Calculated properties

Within DFT (r2SCAN), Cd2GeAs4 (Pnma) is found to have a static dielectric constant of 18. Ba3Sr3S2Se4 (C2) was studied in DFT (r2SCAN), where its static dielectric constant equals 12. In₂SnTe₄ (I-4) was studied in r2SCAN and r2SCAN+rVV10, where its static dielectric constant equals 30. Within DFT (PBEsol), Mg₂Cd₄Se₃STe₂ (P1) (remark: doubtful) is found to have a static dielectric constant of 10. Ba₂RhTaO₆ (Fm-3m) was studied in DFT (PBEsol) (remark: doubtful), where its static dielectric constant equals 21. Within DFT (PBEsol), Ag3TaSSe3 (R3m) (-0.75% biaxial strain in the (0001) plane) is found to have a static dielectric constant of 6. Within r2SCANh, TiPoO₄ (P2₁) is found to have a static dielectric constant of 35. BaSrSeS (R3m) was studied in r2SCAN and r2SCAN+rVV10, where its static dielectric constant equals 11. rock salt BaO (Fm-3m) was studied in BLYP, where its static dielectric constant equals 95. As measured, it has a static permittivity of 34 (298 K). Na2TaBiO6 (R3) (at 8 GPa) was studied in DFT (r2SCAN) (remark: doubtful: two programs disagree under PBEsol), where its static dielectric constant equals 39. MgAl₂SnO₆ (R3) (biaxially strained by +0.5% in the (0001) plane) was studied in DFT (r2SCAN), where its static dielectric constant equals 11. RbTbZnTe₃ (Cmcm) was studied in r2SCAN and r2SCAN+rVV10, where its static dielectric constant equals 12. BaSrMgAs2 (Cmc21) was studied in DFT (PBEsol) (remark: doubtful), where its static dielectric constant equals 17. Within DFT (r2SCAN), Bi₂Ti₄O₁₁ (C2/c) is found to have a static dielectric constant of 56. Measurements on it find a static permittivity of 51 (microwave dielectric ceramic). Within DFT (PBEsol), LaYScAlO₆ (R3) (biaxially strained by -0.8% in the (0001) plane) is found to have a static dielectric constant of 24. ThOsH6 (R-3m) (at 4 GPa) was studied in DFT (PBEsol), where its static dielectric constant equals 37. NaZn₂InTe₄ (I-42m) was studied in HSEsol, where its static dielectric constant equals 10. Within DFT (r2SCAN), Hf(CN₂)₂ (Pbcn) is found to have a static dielectric constant of 12. Within r2SCAN and r2SCAN+rVV10, Sr₄SeS₃ (C2/m) is found to have a static dielectric constant of 10. Within r2SCAN+U, with HSE06's ε∞, CuTa₂O₆ (P2₁/c) is found to have a static dielectric constant of 31. Pr₂O₂Se (P-3m1) was studied in DFT (r2SCAN), where its static dielectric constant equals 14. ZrSe2 (I-42d) was studied in DFT (r2SCAN), where its static dielectric constant equals 8. Within r2SCANh, scheelite-type NaReO₄ is found to have a static dielectric constant of 7. Sm₃CuSnS₇ (P6₃) was studied in DFT (r2SCAN), where its static dielectric constant equals 15. YGaAl2N4 (P-42m) was studied in DFT (PBEsol), where its static dielectric constant equals 11. Within r2SCANh, Ti2PoO6 (Pnma) is found to have a static dielectric constant of 90. Within r2SCAN0, Cs₂GeO₃ (Cmcm) is found to have a static dielectric constant of 8. Ba2SeS2 (C2/m) was studied in DFT (PBEsol), where its static dielectric constant equals 20. Cs₃RbSb₂F₁₀ (Amm2) was studied in DFT (PBEsol), where its static dielectric constant equals 8.